WPtPd$_{2}$Si$_{4}$ (space group Pm, no. 6) by PBE → unit cell volume (Z = 1) 121.0 Å³
CrB (space group Cmcm) by MS2 → conventional cell volume (Z = 4) 65.84 Å³